## BrClFr (C2/m, #12), at 1 GPa
DFT-PBEsol results
lowest zone-centre optic mode frequency (negative when imaginary): 18.56 cm^-1
direction-averaged optical dielectric constant: 3.662
mean long-wavelength refractive index: 1.914

## Cs4GeS6Si (Cm, #8), at 4 GPa
DFT-PBEsol results
lowest zone-centre optic mode frequency (negative when imaginary): 20.61 cm^-1

## AuBa2CaSr (P4/mmm, #123)
PET-OMat-S (machine-learned potential) results
lowest zone-centre optic mode frequency (negative when imaginary): 34.96 cm^-1

## Cs2CaCdP2 (P-4m2)
PET-OMAD-S (machine-learned potential) results
lowest zone-centre optic mode frequency (negative when imaginary): 54.40 cm^-1
average κ_L at 300 K: 1.263 W m-1 K-1
κ_ph(300 K) perpendicular to the c axis: 1.534 W m-1 K-1
c-axis lattice thermal conductivity at 300 K: 0.721 W m-1 K-1
mean κ_lat of the monoisotopic crystal at T = 300 K: 1.269 W m-1 K-1